formula & space group & system & functional & remark & result \\
\hline
SrGa$_{4}$O$_{7}$ (strontium gallium oxide) & C2/c, no. 15 & p-type carriers & r²SCAN + spin-orbit coupling & - & thermoelectric power (TEP) at 300 K with doping of 1e+18 per cubic centimetre 693 uV/K; thermoelectric power (TEP) at 300 K with doping of 1e+19 per cubic centimetre 494 uV/K; thermoelectric power (TEP) at 300 K with doping of 1e+20 per cubic centimetre 295 uV/K; thermoelectric power (TEP) at 300 K with doping of 1e+21 per cubic centimetre 83 uV/K \\
AgZn$_{2}$AlTe$_{4}$ (silver zinc aluminum telluride) & I-42m, no. 121 & p-type carriers & HSE06 + spin-orbit coupling & - & thermoelectric power (TEP) at 300 K with doping of 1e+18 per cubic centimetre 447 uV/K; thermoelectric power (TEP) at 300 K with doping of 1e+19 per cubic centimetre 261 uV/K; thermoelectric power (TEP) at 300 K with doping of 1e+20 per cubic centimetre 108 uV/K; thermoelectric power (TEP) at 300 K with doping of 1e+21 per cubic centimetre 33 uV/K \\
CuZn$_{2}$GaS$_{4}$ (copper zinc gallium sulfide) & I-42m, no. 121 & p-type carriers & r²SCAN + spin-orbit coupling & - & thermoelectric power (TEP) at 300 K with doping of 1e+18 per cubic centimetre 586 uV/K; thermoelectric power (TEP) at 300 K with doping of 1e+19 per cubic centimetre 393 uV/K; thermoelectric power (TEP) at 300 K with doping of 1e+20 per cubic centimetre 224 uV/K; thermoelectric power (TEP) at 300 K with doping of 1e+21 per cubic centimetre 98 uV/K \\
potassium trisulfide & Cmc2$_{1}$, no. 36 & free carriers (electrons) & r²SCAN + spin-orbit coupling & - & thermoelectric power (TEP) at 300 K with doping of 1e+18 per cubic centimetre -491 uV/K; thermoelectric power (TEP) at 300 K with doping of 1e+19 per cubic centimetre -296 uV/K; thermoelectric power (TEP) at 300 K with doping of 1e+20 per cubic centimetre -124 uV/K; thermoelectric power (TEP) at 300 K with doping of 1e+21 per cubic centimetre -29 uV/K \\
Ag2SeO3 & P21/c & electrons & r²SCAN + spin-orbit coupling & - & thermoelectric power (TEP) at 300 K with doping of 1e+18 per cubic centimetre -485 uV/K; thermoelectric power (TEP) at 300 K with doping of 1e+19 per cubic centimetre -290 uV/K; thermoelectric power (TEP) at 300 K with doping of 1e+20 per cubic centimetre -118 uV/K \\
BaCa$_{2}$Te$_{3}$ (barium calcium telluride) & P-3m1, no. 164 & p-type carriers & HSE06 + spin-orbit coupling & - & thermoelectric power (TEP) at 300 K with doping of 1e+18 per cubic centimetre 415 uV/K; thermoelectric power (TEP) at 300 K with doping of 1e+19 per cubic centimetre 233 uV/K; thermoelectric power (TEP) at 300 K with doping of 1e+20 per cubic centimetre 96 uV/K \\
YZn3N3 & P63/mmc & holes & r²SCAN + spin-orbit coupling & The undoped crystal's own electrons and holes change the coefficient by 10 μV/K or more up to 10¹⁸ per cm³ at 900 K, and the second set's often at heavier doping and lower temperature too. Those values hang on the gap, and on giving electrons and holes the same relaxation time. r2SCAN usually makes a gap too narrow. HSE06 gives these bands a gap of 1.84 eV & thermoelectric power (TEP) at 300 K with doping of 1e+18 per cubic centimetre 550 uV/K; thermoelectric power (TEP) at 300 K with doping of 1e+19 per cubic centimetre 356 uV/K; thermoelectric power (TEP) at 300 K with doping of 1e+20 per cubic centimetre 184 uV/K; thermoelectric power (TEP) at 300 K with doping of 1e+21 per cubic centimetre 41 uV/K \\
Ba3Sb2O & Pbam & holes & r²SCAN + spin-orbit coupling & The undoped crystal's own electrons and holes change the coefficient by 10 μV/K or more up to 10¹⁸ per cm³ at 600 K and up to 10¹⁹ at 900 K, and the second set's often at heavier doping and lower temperature too. Those values, of which some even have their sign reversed, hang on the gap, and on giving electrons and holes the same relaxation time. r2SCAN usually makes a gap too narrow. HSE06 gives these bands a gap of 0.90 eV & thermoelectric power (TEP) at 300 K with doping of 1e+18 per cubic centimetre 538 uV/K; thermoelectric power (TEP) at 300 K with doping of 1e+19 per cubic centimetre 344 uV/K; thermoelectric power (TEP) at 300 K with doping of 1e+20 per cubic centimetre 173 uV/K; thermoelectric power (TEP) at 300 K with doping of 1e+21 per cubic centimetre 40 uV/K \\
Ba$_{3}$STe$_{2}$ & P-3m1, no. 164 & free carriers (electrons) & HSE06 + spin-orbit coupling & - & thermoelectric power (TEP) at 300 K with doping of 1e+18 per cubic centimetre -491 uV/K; thermoelectric power (TEP) at 300 K with doping of 1e+19 per cubic centimetre -296 uV/K; thermoelectric power (TEP) at 300 K with doping of 1e+20 per cubic centimetre -121 uV/K; thermoelectric power (TEP) at 300 K with doping of 1e+21 per cubic centimetre -29 uV/K \\
Cu$_{2}$GeS$_{4}$Sr & P3$_{2}$21, no. 154 & free carriers (electrons) & HSE06 + spin-orbit coupling & - & thermoelectric power (TEP) at 300 K with doping of 1e+18 per cubic centimetre -506 uV/K; thermoelectric power (TEP) at 300 K with doping of 1e+19 per cubic centimetre -310 uV/K; thermoelectric power (TEP) at 300 K with doping of 1e+20 per cubic centimetre -138 uV/K; thermoelectric power (TEP) at 300 K with doping of 1e+21 per cubic centimetre -35 uV/K \\
As$_{3}$Be$_{2}$PSi$_{2}$ & C2, no. 5 & p-type carriers & HSE06 + spin-orbit coupling & - & thermoelectric power (TEP) at 300 K with doping of 1e+18 per cubic centimetre 450 uV/K; thermoelectric power (TEP) at 300 K with doping of 1e+19 per cubic centimetre 262 uV/K; thermoelectric power (TEP) at 300 K with doping of 1e+20 per cubic centimetre 116 uV/K; thermoelectric power (TEP) at 300 K with doping of 1e+21 per cubic centimetre 41 uV/K \\
Ba3Sc(CO3)F7 & Cmcm & electrons & HSE06 + spin-orbit coupling & The electrons are so heavy that they may hop rather than move in bands, which the calculation assumes & thermoelectric power (TEP) at 300 K with doping of 1e+18 per cubic centimetre -743 uV/K; thermoelectric power (TEP) at 300 K with doping of 1e+19 per cubic centimetre -545 uV/K; thermoelectric power (TEP) at 300 K with doping of 1e+20 per cubic centimetre -347 uV/K; thermoelectric power (TEP) at 300 K with doping of 1e+21 per cubic centimetre -152 uV/K \\
calcium metavanadate & C2/m, no. 12 & free carriers (electrons) & r²SCAN + spin-orbit coupling & The electrons are so heavy that they may hop rather than move in bands, which the calculation assumes & thermoelectric power (TEP) at 300 K with doping of 1e+18 per cubic centimetre -830 uV/K; thermoelectric power (TEP) at 300 K with doping of 1e+19 per cubic centimetre -632 uV/K; thermoelectric power (TEP) at 300 K with doping of 1e+20 per cubic centimetre -434 uV/K; thermoelectric power (TEP) at 300 K with doping of 1e+21 per cubic centimetre -239 uV/K \\
Cd5OS4 & I-4m2 & electrons & HSE06 + spin-orbit coupling & - & thermoelectric power (TEP) at 300 K with doping of 1e+18 per cubic centimetre -267 uV/K; thermoelectric power (TEP) at 300 K with doping of 1e+19 per cubic centimetre -103 uV/K; thermoelectric power (TEP) at 300 K with doping of 1e+20 per cubic centimetre -28 uV/K \\
Ag$_{2}$ZnSnTe$_{4}$ (silver zinc tin telluride) & I-4, no. 82 & p-type carriers & r²SCAN + spin-orbit coupling & The undoped crystal's own electrons and holes change the coefficient by 10 μV/K or more up to 10¹⁹ per cm³ at 600 K and up to 10¹⁹ at 900 K, and the second set's often at heavier doping and lower temperature too. Those values, of which some even have their sign reversed, hang on the gap, and on giving electrons and holes the same relaxation time. r2SCAN usually makes a gap too narrow. HSE06 gives these bands a gap of 0.69 eV & thermoelectric power (TEP) at 300 K with doping of 1e+18 per cubic centimetre 397 uV/K; thermoelectric power (TEP) at 300 K with doping of 1e+19 per cubic centimetre 224 uV/K; thermoelectric power (TEP) at 300 K with doping of 1e+20 per cubic centimetre 95 uV/K; thermoelectric power (TEP) at 300 K with doping of 1e+21 per cubic centimetre 32 uV/K \\
CdBeS$_{2}$ (cadmium beryllium sulfide) & Pmc2$_{1}$, no. 26 & p-type carriers & HSE06 + spin-orbit coupling & - & thermoelectric power (TEP) at 300 K with doping of 1e+18 per cubic centimetre 496 uV/K; thermoelectric power (TEP) at 300 K with doping of 1e+19 per cubic centimetre 300 uV/K; thermoelectric power (TEP) at 300 K with doping of 1e+20 per cubic centimetre 127 uV/K; thermoelectric power (TEP) at 300 K with doping of 1e+21 per cubic centimetre 39 uV/K \\